Simulation summary

With HSE06, we obtain for the As(N)-F(N) complex in GaN an association energy for Fermi energy at the valence band edge (> 0 is attractive) of -0.26 eV, an association energy for Fermi energy at mid-gap (> 0 is attractive) of 0.15 eV, an association energy for Fermi energy at the conduction band edge (> 0 is attractive) of 1.10 eV and an association energy for neutral defects (> 0 is attractive) of 1.10 eV.
With HSE06, we obtain for the N(O)-Nb(Hf) complex in monoclinic HfO2 (P21/c) (remark: N_O–Nb_Hf(+6) may not be converged; the host may rearrange around N_O(+6); N_O(+6) may not be converged) an association energy for Fermi level at the host's own trapped hole's level (> 0 is attractive) of -0.98 eV.
With r2SCAN, we obtain for the Ga(Al)-Ga(Al) complex in AlN an association energy for Ga(Al) (q = 0) + Ga(Al) (q = 0) ⇌ (Ga(Al)–Ga(Al)) (q = 0) (> 0 is attractive) of 0.00 eV.
Calculations on Ga on Hf's site next to Ta on Hf's site in HfZrO4 (Pc) (an ordered alloy) with HSE06 (remark: the host may rearrange around Ga_Hf–Ta_Hf(+2); the host may rearrange around Ga_Hf(+1)) yield an association energy for Fermi level at the host's own trapped hole's level (> 0 is attractive) of 0.07 eV.
Calculations on the Hf(Si)-N(O) complex in α-quartz O2Si (P3221) with HSE06 yield an association energy for Fermi energy at mid-gap (> 0 is attractive) of -0.21 eV, an association energy for Fermi energy at the conduction band edge (> 0 is attractive) of -0.21 eV and an association energy for neutral defects (> 0 is attractive) of -0.24 eV.
Calculations on the Ca(Zr)-F(O) complex in monoclinic O2Zr (P21/c) with PBE0 (remark: the host may rearrange around Ca_Zr–F_O(+1); the host may rearrange around Ca_Zr(0)) yield an association energy for Ca(Zr) (q = 0) + F(O) (q = +1) ⇌ (Ca(Zr)–F(O)) (q = +1) (> 0 is attractive) of 0.59 eV.
With r2SCAN, we obtain for the As(Si)-F(C) complex in 4H-CSi (P63mc) an association energy for As(Si) (q = +1) + F(C) (q = +1) ⇌ (As(Si)–F(C)) (q = +2) (> 0 is attractive) of 1.04 eV, an association energy for As(Si) (q = +1) + F(C) (q = 0) ⇌ (As(Si)–F(C)) (q = +1) (> 0 is attractive) of 1.94 eV and an association energy for As(Si) (q = +1) + F(C) (q = -1) ⇌ (As(Si)–F(C)) (q = 0) (> 0 is attractive) of 2.43 eV.
Calculations on the C(O)-C(O) complex in corundum (Al2O3) with HSE06 (remark: C_O–C_O(-4) may not be converged; a level of C_O–C_O may be missing) yield an association energy for Fermi energy at the conduction band edge (> 0 is attractive) of -0.28 eV.